Simulation summary

| compound | symmetry | method | result |
|---|---|---|---|
| LuNi7O12 | Im-3 | DFT (r2SCAN) | unit-cell volume (40 atoms) 363.6 Å³ |
| Sn3S5Se | Cm | rVV10 | unit-cell volume (18 atoms) 435.7 Å³ |
| B3 BeSe | - | DFT (LDA) | unit-cell volume (8 atoms) 132.1 Å³ |
| Y2Mg3Ge3O12 | I41/acd | DFT (r2SCAN) | unit-cell volume (160 atoms) 1816 Å³; volume per atom 11.35 Å³ |
| Si3CN4 | Pm | DFT (PBEsol) | unit-cell volume (Z = 1) 85.03 Å³; volume per atom 10.63 Å³ |
| lanthanum cobalt aluminum oxide (LaCo2AlO5) | P1 | r²SCAN+U | unit-cell volume 575.1 Å³; number of atoms in the cell 54 |
| iron cobalt germanide (Fe2Co3Ge) | Immm | DFT (r2SCAN) | unit-cell volume 278.2 Å³; number of atoms in the cell 24 |
| InLiNa2BrCl5 | P1 | PET-MAD-S 1.6 (machine-learned potential) | unit-cell volume (10 atoms) 257.3 Å³ |
| NaCl-type SrSe | - | DFT (LDA) | unit-cell volume (Z = 4) 231.0 Å³; volume per atom 28.87 Å³ |
| cubic ZnSe | - | DFT (PBEsol) | unit-cell volume 178.9 Å³; number of formula units Z 4 |
| Ag4IClBr2 | I-4 | DFT (r2SCAN) | unit-cell volume 490.9 Å³; number of formula units Z 2 |
| BaSiOSe2 | P212121 | DFT (PBE) | unit-cell volume 538.0 Å³; number of atoms in the cell 20 |
| AuCa2O2Br | R-3m | DFT (PBEsol) | unit-cell volume (hexagonal axes, Z = 3) 350.1 Å³ |
| Cu3Au-type SnNi3 | - | DFT (PBEsol) | unit-cell volume (4 atoms) 49.72 Å³ |
| IrRhIn2 intermetallic | Fm-3m | TPSS | unit-cell volume 267.6 Å³; number of atoms in the cell 16 |
| SrEuCu2Se2F2 | P4mm | DFT (r2SCAN) | unit-cell volume (Z = 1) 143.4 Å³ |